{"compound": "Sr2Pd6Ge", "space_group": "C2/m", "method": "DFT (r2SCAN)", "second-order elastic constant C11 [GPa]": 149, "second-order elastic constant C12 [GPa]": 70.5, "second-order elastic constant C13 [GPa]": 81.8, "second-order elastic constant C22 [GPa]": 157, "second-order elastic constant C23 [GPa]": 78.5, "second-order elastic constant C33 [GPa]": 145}
{"compound": "SrLa2In9", "space_group": "P4/mmm", "method": "DFT (r2SCAN)", "second-order elastic constant C11 [GPa]": 79.6, "second-order elastic constant C12 [GPa]": 34.3, "second-order elastic constant C13 [GPa]": 31.7, "second-order elastic constant C33 [GPa]": 79.1, "second-order elastic constant C44 [GPa]": 30.7, "second-order elastic constant C66 [GPa]": 32.0}
{"compound": "ordered LaGa0.75Al0.25", "space_group": "Pmm2", "method": "DFT (r2SCAN)", "second-order elastic constant C44 [GPa]": 17.7, "second-order elastic constant C55 [GPa]": 6.3, "second-order elastic constant C66 [GPa]": 50.4}
{"compound": "MgMnSe2", "space_group": "P-4m2", "method": "r2SCAN+rVV10", "second-order elastic constant C11 [GPa]": 77.9, "second-order elastic constant C12 [GPa]": 32.9, "second-order elastic constant C13 [GPa]": 46.6, "second-order elastic constant C33 [GPa]": 64.9, "second-order elastic constant C44 [GPa]": 22.7, "second-order elastic constant C66 [GPa]": 9.3}
{"compound": "TaMnRuRh", "space_group": "F-43m", "method": "DFT (r2SCAN)", "second-order elastic constant C11 [GPa]": 349, "second-order elastic constant C12 [GPa]": 173, "second-order elastic constant C44 [GPa]": 123}
{"compound": "La2BC", "space_group": "C2/m", "method": "r2SCAN+rVV10", "second-order elastic constant C44 [GPa]": 28.6, "second-order elastic constant C55 [GPa]": 11.2, "second-order elastic constant C66 [GPa]": 3.8, "second-order elastic constant C15 [GPa]": -2.0, "second-order elastic constant C25 [GPa]": -1.7, "second-order elastic constant C35 [GPa]": 13.1}
{"compound": "SrGa", "space_group": "P-1", "method": "DFT (r2SCAN)", "second-order elastic constant C45 [GPa]": -0.7, "second-order elastic constant C46 [GPa]": -6.1, "second-order elastic constant C56 [GPa]": 8.2}
{"compound": "TaPd2Te3", "space_group": "P2_1/m", "method": "r2SCAN+rVV10", "second-order elastic constant C46 [GPa]": 11.9}
{"compound": "C12H26Cl4N2O2Pt", "space_group": "P-1", "method": "r2SCAN+rVV10", "second-order elastic constant C45 [GPa]": 0.4, "second-order elastic constant C46 [GPa]": 1.3, "second-order elastic constant C56 [GPa]": 0.6}
{"compound": "AgCr2Se4", "space_group": "Fd-3m", "method": "DFT (r2SCAN)", "second-order elastic constant C11 [GPa]": 87.4, "second-order elastic constant C12 [GPa]": 64.0, "second-order elastic constant C44 [GPa]": 19.0}
{"compound": "CaCrSi2O6", "space_group": "C2/c", "method": "r2SCAN+U", "remark": "elastically unstable", "second-order elastic constant C46 [GPa]": 20.1}
{"compound": "krieselite (Al2GeO4F2)", "method": "DFT (r2SCAN)", "second-order elastic constant C44 [GPa]": 109, "second-order elastic constant C55 [GPa]": 101, "second-order elastic constant C66 [GPa]": 93.8}